Simulation summary

| Compound | Symmetry | Theory | Remark | Formation energy [eV/atom] |
|---|---|---|---|---|
| niobium vanadium nitride Nb₂V₄N₃ | C2 | optB88-vdW | doubtful: it includes the strain energy of another functional's geometry | -1.00 |
| Zr2NbSe6 | C2/m | r2SCAN+rVV10 | - | -1.32 |